Simulation summary

We ran r2SCAN on TiOF2 (titanium oxydifluoride) (P4/mmm) and found that its formation energy relative to the convex hull is 109 meV atom⁻¹, its cohesive energy of the solid is 5.78 eV/atom and its ρ_calc is 3.03 g/cm³. As measured, TiOF2 (cubic, Pm-3m) has a density of 3.09 g/cm³ (X-ray diffraction).

We ran r²SCAN+rVV10 on Tl3TmBi2Se6 (C2/m) (remark: 4f levels left out) and found that its formation energy relative to the convex hull is 2 meV atom⁻¹, its ρ_calc is 8.00 g/cm³ and its E_form (SOC) is -0.797 eV/atom.